First-principles data

formula & symmetry & system & observed & theory & remark & result \\
\hline
LiNbO3-type ZnPbO$_3$ & - & - & - & r2SCANh & - & ΔE$_f$ -1.21 eV atom⁻¹ \\
TlYSe$_2$ & R$\bar{3}$m & - & - & DFT (PBEsol) & without LO-TO splitting & top zone-centre optical mode 197 cm⁻¹ \\
B3 aluminum arsenide & - & +1.6% uniaxial strain along [001], other dimensions held & - & GFN1-xTB (tight binding) & - & lowest optical-branch frequency at the BZ center (negative for an imaginary mode) 327.6 cm⁻¹ \\
barium monoferrite (BaFe$_2$O$_4$) & P6$_3$22 & - & BaFe2O4 (Cmc21): Néel temperature 900 K & r2SCAN+U fit to orders, Monte Carlo & - & T_N from exchange constants fitted to spin-configuration energies 863 K \\